Calculated properties

Compound; Symmetry; measured; Method; Remark; Result
SrHfS4; C2/m; -; r2SCAN+rVV10; -; "ρ_calc 4.82 g cm⁻³; E_coh 5.11 eV per atom"
VIrAl2; P4/mmm; -; DFT-r2SCAN; -; "ρ_calc 8.862 g cm⁻³; average distance from each atom to its closest neighbor 2.676 Å; cell length a 3.893 Å; cell length c 3.674 Å; average nearest-neighbor distance at the 12-coordinate Ir site 2.702 Å"
MAX-phase Ti2GaN; -; density = 5.75 g/cm³ (hexagonal, from lattice parameters); DFT-r2SCAN; -; "ρ_calc 5.78 g cm⁻³; energy relative to competing phases -42 meV per atom; E_coh 5.57 eV per atom; DOS at EF 0.41 per eV per atom"
AuInSe2; I-42m; -; r2SCAN+rVV10; -; "ρ_calc 7.02 g cm⁻³; energy relative to competing phases 11 meV per atom; E_coh 3.37 eV per atom"
BiRhRuO6; P21/c; -; r2SCAN+rVV10; -; "ρ_calc 8.13 g cm⁻³; energy relative to competing phases 47 meV per atom; E_coh 4.70 eV per atom; DOS at EF 0.27 per eV per atom"
WIr2; P21/m; -; DFT-r2SCAN; -; "ρ_calc 21.50 g cm⁻³; energy relative to competing phases 26 meV per atom; E_coh 7.75 eV per atom; DOS at EF 0.45 per eV per atom"
Fe2P2O7 (iron(II) diphosphate); C2/m; -; DFT-PBEsol; -; "ρ_calc 3.960 g cm⁻³; average distance from each atom to its closest neighbor 1.625 Å; cell length a 6.497 Å; lattice parameter b 7.956 Å; cell length c 4.719 Å; angle between the a and c axes of the conventional cell 100.8 °"
M'-lutetium orthotantalate; P2/c; LuTaO4 (phase not stated): density = 9.75 g/cm³; DFT-r2SCAN; -; "ρ_calc 9.77 g cm⁻³; E_coh 7.47 eV per atom"
LaYV2O6; P21/m; -; DFT-r2SCAN; -; "ρ_calc 6.05 g cm⁻³; energy relative to competing phases 14 meV per atom; E_coh 6.72 eV per atom"
K2NHS2O6 (dipotassium imidodisulfonate); C2/c; density = 2.515 g/cm³; DFT-r2SCAN; -; "ρ_calc 2.52 g cm⁻³; energy relative to competing phases 55 meV per atom; E_coh 4.16 eV per atom"
Rh (elemental rhodium); P-31m; "Rh (Fm-3m): cohesive energy = 133.1 kcal/mol, or 5.772 eV per atom (sublimation enthalpy at 298 K); Rh (cubic, Fm-3m): density = 12.5 g/cm³"; DFT-r2SCAN; -; "ρ_calc 11.55 g cm⁻³; E_coh 5.20 eV per atom; DOS at EF 1.319 per eV per atom"
LiCa6Ni5N6; P2/m; -; DFT-r2SCAN; -; "ρ_calc 3.89 g cm⁻³; energy relative to competing phases -10 meV per atom; E_coh 4.45 eV per atom"
Ag18Bi5RuSe18; P1; -; r2SCAN+rVV10; -; "ρ_calc 7.72 g cm⁻³; energy relative to competing phases 104 meV per atom; E_coh 3.12 eV per atom; DOS at EF 0.00 per eV per atom"
NbIn3; I4/mmm; -; DFT-r2SCAN; -; "ρ_calc 8.740 g cm⁻³; average distance from each atom to its closest neighbor 2.956 Å; cell length a 4.181 Å; cell length c 9.507 Å; average nearest-neighbor distance at the 12-coordinate Nb site 3.096 Å"
Ti2NiB3; R-3m; -; DFT-r2SCAN; -; "ρ_calc 5.31 g cm⁻³; energy relative to competing phases 157 meV per atom; E_coh 6.22 eV per atom; DOS at EF 0.49 per eV per atom"
BiWO4F; P21/c; -; r2SCAN+rVV10; -; "ρ_calc 7.59 g cm⁻³; energy relative to competing phases 42 meV per atom; E_coh 5.49 eV per atom"
Ge0.82Hf0.18Ox glass; -; -; r2SCAN+rVV10; a learned potential made the glass; "volumetric mass density 4.773 g cm⁻³; tensile modulus 60.5 GPa; average cation coordination number 4.49; mean bond distance 1.837 Å; energy of formation -2.06 eV per atom"
AuZn2; Pnma; -; DFT-r2SCAN; -; "ρ_calc 11.72 g cm⁻³; energy relative to competing phases -2 meV per atom; E_coh 2.32 eV per atom; DOS at EF 0.25 per eV per atom"
LiY4Al3; I4/mmm; -; DFT-r2SCAN; -; "ρ_calc 3.86 g cm⁻³; energy relative to competing phases -3 meV per atom; E_coh 3.98 eV per atom; DOS at EF 0.42 per eV per atom"
SnIrF6; R-3; -; DFT-r2SCAN; -; "ρ_calc 6.274 g cm⁻³; average distance from each atom to its closest neighbor 2.040 Å; cell length a 5.144 Å; cell length c 14.72 Å; average nearest-neighbor distance at the 6-coordinate Sn site 2.146 Å"
Zn2CoTeO6; C2/c; -; r2SCAN+U; -; "ρ_calc 6.08 g cm⁻³; energy relative to competing phases 15 meV per atom"
La2Au3Ga4Ge; P-4m2; -; DFT-r2SCAN; -; ρ_calc 9.75 g cm⁻³
Zn3AsTe2; Cmc21; -; r2SCAN+rVV10; -; "ρ_calc 5.66 g cm⁻³; energy relative to competing phases 105 meV per atom; E_coh 2.50 eV per atom; DOS at EF 0.42 per eV per atom"
ZnIr2S4; Fd-3m; -; DFT-r2SCAN; -; "ρ_calc 7.69 g cm⁻³; energy relative to competing phases 3 meV per atom; E_coh 4.57 eV per atom"